AcBaRb₂F₈ (space group I-4m2)
functional: r2SCAN
net spin magnetisation including spin-orbit coupling: 0.95 μB per formula unit

Nb₂SeS (space group Pmm2), 3/3 superlattice
functional: r2SCAN
E_form: -0.86 eV/atom

η-Zn₂Mg (space group P6₃/mmc)
functional: r2SCAN
ħω_ph at 50% of cumulative ρ(77 K): 13 meV

Y3RhO (space group Cmcm)
functional: r2SCAN
density ρ: 6.30 g/cm^3

PtNi₂Fe (space group I-4m2)
functional: r2SCAN
iron electric field gradient (V_zz): -2.28 ×10²¹ V/m²
quadrupole asymmetry parameter for iron: 0.00

BaPdZn2 (space group R3m)
functional: r2SCAN
unscreened intraband plasma energy: 4.97 eV
minimum unscreened plasma energy over polarizations: 3.22 eV
energy of the lowest plasmon mode: 6.36 eV
Q_LSP (−ε′/ε″) at 633 nm: 0.88
opaque-surface solar absorptance α_sol: 37 %
T_vis of a 10 nm film: 47 %

SnFeTh (space group F-43m)
functional: r2SCAN
volume per atom: 24.3 Å³ per atom

NiAg₄F₆ (space group P4/mnc)
functional: r2SCAN+U
net spin moment: 0.18 μB/atom

kurgantaite SrCaB₅O₉Cl·H₂O, 300 K
functional: r2SCAN
upper cut-off frequency enclosing 90% of the integrated spectral thermal conductivity κ(ω) for 100 nm grains: 461 1/cm

VNb₃C₂P₂ (space group P3m1)
functional: r2SCAN
shear modulus: 149 GPa
modulus of elasticity: 368 GPa
Poisson ratio: 0.24
density ρ: 6.63 g/cm^3
hydrostatic bulk modulus: 231 GPa
A^U: 0.33

MoOCl2 (space group Immm)
functional: r2SCAN+rVV10
net spin moment: 0.00 μB/atom

tetragonal tin(II) oxide, Cᵢ diffusion, doubly negative
functional: r2SCAN
remark: In r2SCAN a form with the displaced host atom further from the guest, or the host further rearranged, lies up to 0.8 eV below the lowest compact form; this method missed its lab check
migration barrier in the (0 0 1) plane: 1.30 eV

monopotassium cyanamide (CHKN₂) (space group P2₁2₁2₁), (010) surface plane, outermost layer H, subsurface H and CN₂, from the bulk band edges
functional: r2SCAN+rVV10
surface electron affinity: 0.51 eV

Sr2ZnSbP (space group P21/m), O on P's site, in the growth that favours it most
functional: r2SCAN+rVV10 with HSE06 band edges
ΔH_f (E_F = E_VBM + E_g/2): 1.41 eV

RbF (space group R3m)
functional: HSE06
theoretical E_g: 7.40 eV
measured: RbF (Fm-3m): band gap 10.4 eV

NbSn₇S₁₂ (space group Pm)
functional: r2SCAN
E_form: -0.57 eV/atom

AlGaO₂ (space group R-3m)
functional: HSE06 with spin–orbit coupling
σ_aa/τ at zero doping and T = 300 K: 2.1 ×10¹⁸ per Ω m s
σ_aa/τ at zero doping and T = 600 K: 12 ×10¹⁸ per Ω m s
σ_aa/τ at zero doping and T = 900 K: 25 ×10¹⁸ per Ω m s
σ_cc/τ at zero doping and T = 300 K: 0.17 ×10¹⁸ per Ω m s
σ_cc/τ at zero doping and T = 600 K: 0.71 ×10¹⁸ per Ω m s
σ_cc/τ at zero doping and T = 900 K: 1.3 ×10¹⁸ per Ω m s

β-lithium aluminide, holes
functional: HSE06 with spin–orbit coupling
(PF/τ)_max (300 K): 4.5 ×10¹⁰ W/(m K² s)
(PF/τ)_max (600 K): 14 ×10¹⁰ W/(m K² s)
(PF/τ)_max (900 K): 19 ×10¹⁰ W/(m K² s)

NiPt₂Ge (space group P4/mmm)
functional: r2SCAN
antiferromagnetic transition temperature: 267 K
T_MFA: 319 K
width of the magnon spectrum: 487 meV

Ce₃AsS₅Cl₂ (space group Cc)
functional: r2SCAN
μ_0M_s: 0.13 T

PrScO3 (space group Pnma)
functional: rVV10
E_form: -3.69 eV/atom

AuCr₄GeC₂ (space group P-6m2)
functional: rMS-RPBEl
E_form: 0.07 eV/atom

ZrCrCuSe₄ (space group Imma)
functional: HSE06
theoretical E_g: 0.48 eV

Ag5Al2F12 (space group C2/m)
functional: r2SCAN
C11: 108 GPa
C12: 57.9 GPa
C13: 55.1 GPa
C22: 133 GPa
C23: 39.2 GPa
C33: 58.7 GPa